Calculated properties

CaSO$_{4}$ (F$\bar{4}$3m)
functional: MACE-MPA-0+D3(BJ) (machine-learned potential)
cell volume V: 610.3 Å³
number of atoms in the cell: 24

Nb$_{4}$Fe$_{2}$C (Fd$\bar{3}$m)
functional: PBE
unit cell volume: 1628 Å³
number of atoms in the cell: 112